compound & space group & system & functional & remark & result \\
\hline
Ca4Ni3Cu & Pmm2 & - & r²SCAN & - & unscreened plasma energy of free electrons 2.94 eV; least unscreened plasma energy over polarisations 2.41 eV; lowest plasmon 7.25 eV; plasmonic quality −ε1/ε2 at 633 nm 0.14; sunlight absorbed by an opaque piece 45 %; daylight through a 10 nm film 32 % \\
β-Ga2O3 & - & Zn(Ga)–Ga(i) center & HSE06 & - & net spin moment (charge +2) 0 μB \\
tetragonal AcOCl & P4/nmm & - & r²SCAN & - & mean Bader charge (Ac) 2.26 e; mean Bader charge (O) -1.44 e; mean Bader charge (Cl) -0.82 e \\
triclinic C16H16CdN6O8 & P-1 & - & r2SCAN+rVV10 & without LO-TO splitting & top optical phonon 3197 cm-1 \\
monoclinic C5H12AlN & P2_1/c & - & r2SCAN+rVV10 & - & mean electron mass 2.10 m_e \\
monoclinic Ba3Sn2Sb4 & C2/m & 119Sn Mössbauer spectroscopy & r2SCAN+rVV10 & - & isomer shift against CaSnO3 or SnO2 (Sn) 2.87 mm/s; quadrupole splitting (Sn) 0.69 mm/s; field gradient Vzz (Sn) -8.22 ×10²¹ V/m²; field gradient's asymmetry (Sn) 0.25 \\
tetragonal Mo5Ge3 & I4/mcm & at 600 K & r²SCAN & - & median free path (heat carriers) 12 nm; median speed (heat carriers) 2.9 km/s; median lifetime (heat carriers) 4.0 ps \\
Ti1.167V3.833Te4 & I4/m & random solid solution & r²SCAN & The cell didn't keep the structure that is given, since the atoms of one kind of site moved 0.19 Å together and it was strained by 4%, so its values are those of a distorted form & volume 22 Å³/atom \\
Y3Zn4Al7 & C2/m & - & r²SCAN & - & shear modulus 59 GPa; Young's modulus 144 GPa \\
orthorhombic Lu2Co2Pb & Cmmm & - & r²SCAN & - & field gradient Vzz (Lu) -6.32 ×10²¹ V/m²; field gradient's asymmetry (Lu) 0.22; quadrupole coupling size (Lu) 533 MHz; highest NQR line (Lu) 114 MHz; field gradient Vzz (Co) -2.33 ×10²¹ V/m²; field gradient's asymmetry (Co) 0.95 \\
monoclinic Cu2ZnSiTeS3 & Cm & point defect Al(Si), in the growth that favours it most & r2SCAN with HSE06 band edges & - & formation energy with Fermi level at valence band top (charge 0) 0.81 eV; formation energy with Fermi level at valence band top (charge -1) 1.02 eV \\
tetragonal ordered Cd0.5Hg0.5MnS2 & I-42m & - & MACE-MPA-0 (machine-learned potential) & - & bulk modulus 51 GPa \\
monoclinic AlCl3 & C2/m & at 600 K & r2SCAN+rVV10 & - & lattice thermal conductivity 3.4 W/(m K); isotopically pure lattice thermal conductivity 3.4 W/(m K); lattice thermal conductivity in 100 nm grains 2.8 W/(m K); lattice thermal diffusivity 1.8 mm²/s; isochoric heat capacity 1.82 MJ/(m³ K); heat capacity weighted anharmonic linewidth percent of frequency 4.2 \\
trigonal Dy2GeBr2 & P-3m1 & - & r2SCAN+rVV10 & - & hole mass (in the ab plane) 0.71 m_e; hole mass (along c) 16 m_e \\
rhombohedral MgAl2TiO6 & R3 & point defect Al(Ti) & r2SCAN with HSE06 band edges & - & transition level above valence band (0/-1) 1.41 eV; transition level below conduction band (0/-1) 3.83 eV \\
tetragonal TaW3 & P4/mmm & - & r²SCAN & - & absorption of a small sphere in water (400 to 700 nm) 12 μm²/μm³; absorption of a small sphere in water (700 to 1350 nm) 4.4 μm²/μm³ \\